FeAu2Cu (P4/mmm, no. 123) by EAM (force field) => volume of the conventional unit cell 57.24 Å³, number of formula units Z 1
VFe6Ir (P4/mmm) by SevenNet-0 (machine-learned potential) => volume of the conventional unit cell 96.42 Å³, number of formula units Z 1
Ru2IrSi3 (P4/mmm) by PBEsol => volume of the conventional unit cell (Z = 1) 75.72 Å³, volume per atom 12.62 Å³
Zn30OTe24S5 (C2, no. 5) by HSEsol => volume of the conventional unit cell 3072 Å³, number of atoms in the cell 120, volume per atom 25.60 Å³
InAl3N4 (Pm, no. 6) by PET-OMat-S (machine-learned potential) => volume of the conventional unit cell 94.85 Å³, number of formula units Z 1, volume per atom 11.86 Å³
BiSbSe2Te (R3m, no. 160) by SevenNet-l3i5+D3(BJ) (machine-learned potential) => volume of the conventional unit cell (hexagonal axes, 15 atoms) 431.4 Å³
Mn4FeGa (C2/m, no. 12) by r²SCAN => volume of the conventional unit cell 159.8 Å³, number of atoms in the cell 12
Tl4CaPu3O12 (Im-3m, no. 229) by r²SCAN => volume of the conventional unit cell 635.2 Å³, number of formula units Z 2
YZnPS (R-3m, no. 166) by rev-vdW-DF2 => volume of the conventional unit cell (hexagonal axes) 520.8 Å³, number of formula units Z 6, volume per atom 21.70 Å³
SmAlO3 (Pnma, no. 62) by B3LYP => volume of the conventional unit cell (20 atoms) 214.2 Å³
BaZn2O3 (Immm, no. 71) by r²SCAN => volume of the conventional unit cell 159.4 Å³, number of atoms in the cell 12
NaAuCo2O3 (P212121, no. 19) by PBE+U => volume of the conventional unit cell 395.9 Å³, number of formula units Z 4
La2GeI2 (R-3m, no. 166) by PBE => volume of the conventional unit cell (hexagonal axes) 617.4 Å³, number of atoms in the cell 15
GaAl2BN4 (Pmm2, no. 25) by rev-vdW-DF2 => volume of the conventional unit cell 108.1 Å³, number of formula units Z 1, volume per atom 13.51 Å³
AgMnW2O8 (C2/c, no. 15) by PBE+U => volume of the conventional unit cell 600.5 Å³, number of atoms in the cell 48, volume per atom 12.51 Å³
LiFeTiO4 (P212121, no. 19) by r2SCAN+U => volume of the conventional unit cell 581.8 Å³, number of atoms in the cell 56
ordered Li2S0.5Se0.5 (P4/mmm, no. 123) by PBEsol => volume of the conventional unit cell 99.36 Å³, number of atoms in the cell 6, volume per atom 16.56 Å³
GaAlTe2Se (Cm, no. 8) by HISS => volume of the conventional unit cell 294.9 Å³, number of formula units Z 2
stannite Cu2HgGeS4 (I-42m, no. 121) by r²SCAN => volume of the conventional unit cell (16 atoms) 318.5 Å³
Li2F3 (R-3c, no. 167) by PBEsol => volume of the conventional unit cell (hexagonal axes) 282.5 Å³, number of atoms in the cell 30
PaNpCo2 (P2221, no. 17) by r²SCAN => volume of the conventional unit cell (16 atoms) 263.4 Å³
Cr2AlC MAX phase (P63/mmc, no. 194) by r²SCAN => volume of the conventional unit cell (8 atoms) 90.16 Å³
Th2AuGe3 (Imm2, no. 44) by r2SCAN+rVV10 => volume of the conventional unit cell (Z = 2) 270.8 Å³
TlCuOF (I212121, no. 24) by r2SCAN+rVV10 => volume of the conventional unit cell (Z = 4) 246.9 Å³
RbKGeF6 (P312, no. 149) by PBE0 => volume of the conventional unit cell 177.7 Å³, number of formula units Z 1
Sr2Pd3In2 (C2/m, no. 12) by r²SCAN => volume of the conventional unit cell 334.2 Å³, number of atoms in the cell 14
NbMoN2 (P-6m2, no. 187) by RPBE => volume of the conventional unit cell 42.68 Å³, number of formula units Z 1
Co7Ni (Immm, no. 71) by PBEsol => volume of the conventional unit cell (16 atoms) 166.5 Å³
CaMg2P2 (P-3m1, no. 164) by r²SCAN => volume of the conventional unit cell (Z = 1) 108.0 Å³
ScCr2GeS6 (R3, no. 146) by r²SCAN => volume of the conventional unit cell (hexagonal axes, 30 atoms) 556.5 Å³
WZnAl2 (Fmmm, no. 69) by optB88-vdW => volume of the conventional unit cell (Z = 4) 240.1 Å³, volume per atom 15.01 Å³
TaTiN2 (P4/mmm, no. 123) by r²SCAN => volume of the conventional unit cell 40.61 Å³, number of formula units Z 1